## β-quartz SiO<sub>2</sub>
DFT-PBEsol results
cell volume (Z = 3): 123.7 Å³

## zinc-blende GaP (F-43m)
GFN1-xTB (tight binding) results
unit cell volume: 180.2 Å³
number of atoms in the cell: 8
volume per atom: 22.52 Å³

## Nb<sub>3</sub>CoAl<sub>3</sub>Ga<sub>2</sub> (P-62m)
HSE12 results
remark: doubtful: the cell isn't fully relaxed
unit cell volume: 138.3 Å³
number of formula units Z: 1
volume per atom: 15.37 Å³

## Na<sub>3</sub>InF<sub>6</sub> (Fm-3m)
DFT-PBEsol results
unit cell volume (40 atoms): 604.3 Å³

## Na<sub>2</sub>NbSe<sub>3</sub> (P-1)
r2SCAN+rVV10 results
unit-cell volume: 270.0 Å³
number of atoms in the cell: 12
volume per atom: 22.50 Å³

## B20-type RhGe
DFT-PBEsol results
volume of the unit cell (8 atoms): 113.7 Å³

## Nb<sub>6</sub>WC<sub>2</sub>N<sub>5</sub> (P3m1)
PET-OMAD-S (machine-learned potential) results
volume of the unit cell: 150.5 Å³
number of atoms in the cell: 14

## C15 ZrW<sub>2</sub>
EAM (force field) results
volume of the conventional unit cell: 444.3 Å³
number of atoms in the cell: 24
volume per atom: 18.51 Å³

## Sc<sub>2</sub>SiS (R-3m)
SevenNet-l3i5 (machine-learned potential) results
volume of the conventional unit cell (hexagonal axes): 226.7 Å³
number of atoms in the cell: 12

## Au2SnSb (R-3m)
DFT-r2SCAN results
cell volume (hexagonal axes, 12 atoms): 276.9 Å³

## PdPtBr4 (P-1)
r2SCAN+rVV10 results
conventional cell volume: 322.7 Å³
number of atoms in the cell: 12

## GeSc<sub>2</sub>Se<sub>2</sub>Te<sub>2</sub> (I-4m2)
DFT-PBEsol results
volume of the conventional unit cell: 356.4 Å³
number of formula units Z: 2

## YSc8 (I4/mmm)
DFT-r2SCAN results
conventional cell volume: 476.3 Å³
number of formula units Z: 2
volume per atom: 26.46 Å³

## NaTcO<sub>3</sub> (Pnma)
DFT-r2SCAN results
unit-cell volume: 219.2 Å³
number of atoms in the cell: 20
volume per atom: 10.96 Å³

## RbTlSe (Pnma)
r2SCAN+rVV10 results
volume of the unit cell (12 atoms): 418.7 Å³

## ZrRhGa (P6<sub>3</sub>/mmc)
r2SCAN+SOC results
cell volume V: 98.93 Å³
number of formula units Z: 2
volume per atom: 16.49 Å³

## LiPt (P-6m2)
DFT-r2SCAN results
conventional cell volume: 27.20 Å³
number of formula units Z: 1

## In<sub>4</sub>GaSb<sub>5</sub> (Imm2)
DFT (LDA) results
volume of the conventional unit cell: 650.1 Å³
number of formula units Z: 2

## B2 TiAu (Pm-3m)
EAM (force field) results
volume of the conventional unit cell (2 atoms): 36.14 Å³

## Pb4CdSTe4 (R3m)
DFT-PBEsol results
volume of the conventional unit cell (hexagonal axes, 30 atoms): 911.5 Å³
volume per atom: 30.38 Å³

## Ag1 As1 Hg1 O4 (No. 43)
DFT-r2SCAN results
volume of the conventional unit cell: 808.6 Å³
number of formula units Z: 8
volume per atom: 14.44 Å³

## La6InGe2 (P-62m)
DFT-r2SCAN results
unit cell volume: 278.8 Å³
number of atoms in the cell: 9

## ZrTi<sub>3</sub>Se<sub>12</sub> (Cm)
r2SCAN+D3(BJ) results
unit cell volume: 709.5 Å³
number of formula units Z: 2
volume per atom: 22.17 Å³

## TiMo<sub>6</sub> (R-3m)
r2SCAN+D3(BJ) results
unit cell volume (hexagonal axes, Z = 3): 323.3 Å³